Simulation summary

CsCrCl₂F [P3₁21, #152]
functional: r²SCAN
unit cell volume (Z = 3): 347.1 Å³

Pu2O2Te [I4/mmm]
functional: r²SCAN
unit cell volume (10 atoms): 203.2 Å³

Cu3Cr2F17 [C2/m]
functional: r2SCAN+rVV10
unit cell volume (44 atoms): 505.1 Å³
volume per atom: 11.48 Å³

double perovskite Sr₂TiMoO₆ [Fm3̄m, #225]
functional: PBEsol
unit cell volume (Z = 4): 482.1 Å³

Al₃PAs₂ [P3m1, #156]
functional: GFN1-xTB (tight binding)
unit cell volume: 129.1 Å³
number of formula units Z: 1

Co2RhAl [Immm]
functional: PBEsol
unit cell volume: 95.58 Å³
number of formula units Z: 2
volume per atom: 11.95 Å³

LaSbO₄ [C2/c, #15]
functional: r²SCAN
unit cell volume: 334.4 Å³
number of formula units Z: 4

FrHO [Cmc2₁, #36]
functional: HSE06
unit cell volume (12 atoms): 251.6 Å³

Pt2S3 [R-3m]
functional: r2SCAN+rVV10
unit cell volume (hexagonal axes): 540.0 Å³
number of atoms in the cell: 30
volume per atom: 18.00 Å³

BaVO₂N [Cm, #8]
functional: r2SCAN+rVV10
unit cell volume (10 atoms): 132.9 Å³

BaMgAgGe₂ [I4̄m2, #119]
functional: r²SCAN
unit cell volume (10 atoms): 236.3 Å³

ordered W₀.₅Mo₀.₅S₁.₅Se₀.₅ [Cm, #8]
functional: GFN1-xTB (tight binding)
remark: doubtful: it relaxed to a cell whose proportions differ from the given one's by over 8%
unit cell volume: 421.1 Å³
number of atoms in the cell: 24
volume per atom: 17.55 Å³

DyRu₂P₂ [I4/mmm, #139]
functional: HSE06
unit cell volume: 153.3 Å³
number of formula units Z: 2

Ti₃Co₅B₂ [P4/mbm, #127]
functional: PBE
unit cell volume (Z = 2): 217.0 Å³

Ga₄SSeTe₄ [R3m, #160]
functional: r2SCAN+rVV10
unit cell volume (hexagonal axes): 748.9 Å³
number of formula units Z: 3

ordered Sr₀.₅Ca₀.₅WO₄ [I4̄, #82]
functional: r²SCAN
unit cell volume (24 atoms): 332.2 Å³
volume per atom: 13.84 Å³